formula  space group  functional  result
Hf<sub>3</sub>ZrAs<sub>4</sub>  #156  r2SCAN  resistivity–mean free path product along the worst axis 42.1 ×10⁻¹⁶ Ω m²
Sc<sub>2</sub>Zr  #63  r2SCAN  resistivity–mean free path product along the worst axis 29.4 ×10⁻¹⁶ Ω m²; spin polarization P of the electric current -36 %
Sc6RuP2  P-62m  r2SCAN  resistivity–mean free path product along the worst axis 35.7 ×10⁻¹⁶ Ω m²; spin polarization P of the electric current 14 %
MgTiPdIn  #99  r2SCAN  resistivity–mean free path product along the worst axis 18.2 ×10⁻¹⁶ Ω m²; spin polarization P of the electric current -19 %
Sc<sub>2</sub>Co<sub>2</sub>Si  #71  r2SCAN  resistivity–mean free path product along the worst axis 46.7 ×10⁻¹⁶ Ω m²; spin polarization P of the electric current 38 %
VZn  #67  r2SCAN  resistivity–mean free path product along the worst axis 21.6 ×10⁻¹⁶ Ω m²
Sc<sub>8</sub>BiSb<sub>5</sub>  #82  r2SCAN  resistivity–mean free path product along the worst axis 100 ×10⁻¹⁶ Ω m²; spin polarization P of the electric current 87 %
ScTiAl  #194  r2SCAN  resistivity–mean free path product along the worst axis 35.9 ×10⁻¹⁶ Ω m²; spin polarization P of the electric current -21 %
VWMo<sub>2</sub>  #123  r2SCAN  resistivity–mean free path product along the worst axis 8.73 ×10⁻¹⁶ Ω m²
Y<sub>6</sub>GaTe<sub>3</sub>S<sub>2</sub>  #12  r2SCAN+rVV10  resistivity–mean free path product along the worst axis 50.1 ×10⁻¹⁶ Ω m²
Sc<sub>2</sub>AgAu<sub>2</sub>  #127  r2SCAN  resistivity–mean free path product along the worst axis 16.7 ×10⁻¹⁶ Ω m²
PdRh3Te8  C2/m  r2SCAN+rVV10  resistivity–mean free path product along the worst axis 23.7 ×10⁻¹⁶ Ω m²